r²SCAN run on Au2MgPd5 in #139 finished: ρλ along the worst axis = 13.6 ×10⁻¹⁶ Ω m²
r²SCAN run on Al3CuNi2Zr3 in #189 finished: ρλ along the worst axis = 62.6 ×10⁻¹⁶ Ω m²
r²SCAN run on Zn14GaAl in P4/mmm finished: ρλ along the worst axis = 6.87 ×10⁻¹⁶ Ω m²
r²SCAN run on Al5Sc2Zr in #139 finished: ρλ along the worst axis = 31.7 ×10⁻¹⁶ Ω m², transport spin polarization = -8 %
r²SCAN run on In4Y3Zn2 in #12 finished: ρλ along the worst axis = 22.0 ×10⁻¹⁶ Ω m²
r²SCAN run on MgTi2Pd3 in P4/mmm finished: ρλ along the worst axis = 13.5 ×10⁻¹⁶ Ω m²
r²SCAN run on Cu2MnS4Zn in #121 finished: ρλ along the worst axis = 34.6 ×10⁻¹⁶ Ω m², transport spin polarization = 100 %
r²SCAN run on Mo4NbV3 in #123 finished: ρλ along the worst axis = 6.71 ×10⁻¹⁶ Ω m²
r2SCAN+rVV10 run on Sr2IrSbN in P4/mmm finished: ρλ along the worst axis = 56.2 ×10⁻¹⁶ Ω m²
r²SCAN run on SrCoGa3 in P63/mmc finished: ρλ along the worst axis = 103 ×10⁻¹⁶ Ω m², transport spin polarization = -9 %
r2SCAN+rVV10 run on HgIn4Te3 in P2/c finished: ρλ along the worst axis = 39.2 ×10⁻¹⁶ Ω m²
r²SCAN run on BaAg2Zn in R-3m finished: ρλ along the worst axis = 29.2 ×10⁻¹⁶ Ω m²
r²SCAN run on Co3PTa2 in #194 finished: ρλ along the worst axis = 19.9 ×10⁻¹⁶ Ω m², transport spin polarization = 2 %
r²SCAN run on Ca2GeZn3 in #26 finished: ρλ along the worst axis = 51.6 ×10⁻¹⁶ Ω m²
r²SCAN run on AlGaTaZn in #119 finished: ρλ along the worst axis = 16.3 ×10⁻¹⁶ Ω m²
r²SCAN run on Sr2Mn2CuAs2O2 in I-4m2 finished: ρλ along the worst axis = 601 ×10⁻¹⁶ Ω m², transport spin polarization = -12 %
r²SCAN run on N2Sc3Sn2Zr in #156 finished: ρλ along the worst axis = 50.4 ×10⁻¹⁶ Ω m²
r²SCAN run on Al3CoMg3Si2 in #189 finished: ρλ along the worst axis = 41.4 ×10⁻¹⁶ Ω m²
r²SCAN run on Ni4P16V in #15 finished: ρλ along the worst axis = 73.7 ×10⁻¹⁶ Ω m²
r2SCAN+rVV10 run on Au2SbSr2 in #12 finished: ρλ along the worst axis = 98.7 ×10⁻¹⁶ Ω m²
r²SCAN run on PRhZr in #11 finished: ρλ along the worst axis = 61.5 ×10⁻¹⁶ Ω m²
r²SCAN run on BPtRh3 in #12 finished: ρλ along the worst axis = 10.2 ×10⁻¹⁶ Ω m², transport spin polarization = 5 %
r²SCAN run on GeScZr in #139 finished: ρλ along the worst axis = 28.1 ×10⁻¹⁶ Ω m²
r2SCAN+rVV10 run on ordered La4Sb1.5As1.5 in #5 finished: ρλ along the worst axis = 41.6 ×10⁻¹⁶ Ω m², transport spin polarization = -18 %